Simulation summary

According to PBE+D3(BJ), Li<sub>4</sub>H<sub>3</sub>Cl (Pm-3m) (remark: doubtful: it includes the strain energy of another functional's geometry) has an energy of mixing from LiCl and LiH in the Fm-3m structure of 154.5 meV/atom.